## Cu₃HfTa₃O₁₂ [R3c, no. 161]
r²SCAN results
total spin moment per formula unit: 2.00 μB

## KLaTc₂O₆ [P6₃/mmc, no. 194]
r²SCAN results
total spin moment per formula unit: 0.00 μB

## Ca₃La₂Ni₇ [R3m, no. 160]
r2SCAN+rVV10 results
remark: the magnetic order is undecided
total spin moment per formula unit: 0.94 μB

## Mn₂FeCo [P4/mmm, no. 123]
r²SCAN results
total spin moment per formula unit: 2.91 μB

## Ba₅OS₄ [I4, no. 79]
r2SCAN+rVV10 results
total spin moment per formula unit: 0.00 μB

## V₂W₃O₁₂ [Pbcn, no. 60]
HLE17 results
remark: other calculations of this phase find no net moment
total spin moment per formula unit: 4.00 μB

## SiP₂N₄S [P3, no. 143]
r2SCAN+rVV10 results
total spin moment per formula unit: 0.00 μB

## Rb₄Fe₂O₅ [C2/c, no. 15]
r2SCAN+U results
total spin moment per formula unit: 0.00 μB

## RbCuScF6 [P312]
GGA-PBEsol results
remark: another spin order may be lower
total spin moment per formula unit: 1.00 μB

## Li₂CdSi [P6₃/mmc, no. 194]
r²SCAN results
total spin moment per formula unit: 0.00 μB

## CsAgBiCl₆ [C2, no. 5]
r2SCAN+rVV10 results
total spin moment per formula unit: 0.00 μB

## Sr3CaTi4O12 [P4/mmm]
HSE results
total spin moment per formula unit: 0.00 μB

## MnC₆O₂N₁₀H₈ [Aea2, no. 41]
r2SCAN+rVV10 results
total spin moment per formula unit: 0.00 μB

## K₂ZnGeS₄ [I4̄, no. 82]
r²SCAN results
total spin moment per formula unit: 0.00 μB

## Sc2In [P63/mmc]
r²SCAN results
total spin moment per formula unit: 0.94 μB

## LuNiGeSi₂ [Cmmm, no. 65]
r²SCAN results
total spin moment per formula unit: 0.00 μB

## Zn3N2 [Ia-3]
r²SCAN results
total spin moment per formula unit: 0.00 μB

## RbLiBeCl₄ [I4̄, no. 82]
GGA-PBE results
total spin moment per formula unit: 0.00 μB

## CsNiSb [Pnma]
r²SCAN results
total spin moment per formula unit: 0.00 μB

## half-Heusler NiMnSb [F4̄3m, no. 216]
GGA-PBE results
total spin moment per formula unit: 4.00 μB

## Cs₄HfZnBi₂Te₂ [Pccm, no. 49]
r²SCAN results
total spin moment per formula unit: 0.00 μB

## Ba₂ZnSb₂ [Ibam, no. 72]
r2SCAN+rVV10 results
total spin moment per formula unit: 0.00 μB

## Bi₃AlS₆ [Cmc2₁, no. 36]
r2SCAN+rVV10 results
total spin moment per formula unit: 0.00 μB

## RbHS [P21/m]
HSE results
total spin moment per formula unit: 0.00 μB